* Ag2 Co1 F7 V1 [Imma, #74]: r2SCAN (remark: another spin order may be lower) net moment 1.00 μB/formula unit
* L12 Fe3Ge: HSE06 net magnetic moment 8.18 μB/formula unit
* Mg3CrI8 [C2/m]: r2SCAN+U+rVV10 magnetic moment per formula unit 4.00 μB
* K2AlF5·H2O [Cmcm]: r2SCAN magnetic moment 0.00 μB per formula unit
* Mn2InAl [P4/mmm]: r2SCAN (remark: doubtful: the cells may differ in a second way, such as a distortion that only some of them made, so their differences needn't come from the stated change; another spin order may be lower) magnetic moment 6.82 μB/formula unit
* As1 Mn1 Pt1 [P4_2/mmc, #131]: PBEsol (remark: another spin order may be lower) net moment per formula unit 4.39 μB
* T2-phase Nb5GeB2: r2SCAN net magnetic moment 0.00 μB per formula unit
* Cs2 F5 Hg1 Rb1 [Pmm2, #25]: r2SCAN net moment per formula unit 0.00 μB
* Cr1 F6 Li1 Mg1 [P321, #150]: r2SCAN (remark: another spin order may be lower) magnetic moment 3.00 μB per formula unit
* Li2Ca3PuO6 [C2/m]: r2SCAN magnetic moment 0.00 μB/formula unit
* BaNdMn2O6 [P4/mmm]: LDA+U+SOC (remark: other calculations of this phase find no net moment) total moment μ_tot 9.64 μB per formula unit
* nickel metasilicate [R-3, #148]: r2SCAN magnetic moment 0.00 μB/formula unit
* Dy1 S3 Si1 [R-3, #148]: r2SCAN+rVV10 (remark: 4f moments left out) magnetic moment 0.00 μB per formula unit
* Ag2 Cu1 Zn3 [P-62m, #189]: r2SCAN net moment 0.00 μB/formula unit
* Rh2 Sn2 Ti1 [Pmmn, #59]: r2SCAN total magnetic moment per formula unit 0.31 μB
* Os1 Pt1 Sb2 Zr2 [I-42d, #122]: r2SCAN total spin moment per formula unit 0.00 μB
* Cu1 F6 K2 Na1 [Fm-3m, #225]: PBEsol (remark: not the ground state; doubtful: a reported test of magnetic order or of stability may not show what is said of it) total spin moment 2.0 μB/formula unit
* C8 Mg1 Si8 [P-6m2, #187]: PBEsol net moment per formula unit 0.00 μB
* Co1 O6 Pd2 Zr1 [Imma, #74]: r2SCAN+U (remark: the magnetic order is undecided) net magnetic moment 1.10 μB/formula unit
* Cr3 N1 [P-6m2, #187]: r2SCAN (remark: doubtful) total spin moment 0.25 μB per formula unit
* As2 Cu1 Mn2 Na1 [I4_1md, #109]: r2SCAN magnetic moment 0.00 μB per formula unit
* Fe5 Si1 [P4/mmm, #123]: r2SCAN+SOC total spin moment 12.27 μB per formula unit
* MnSb2O6 [P-31m]: WC (remark: other calculations of this phase find no net moment) net moment 5.00 μB/formula unit
* Ga1 Li2 Mn1 [F-43m, #216]: r2SCAN total spin moment 4.0 μB/formula unit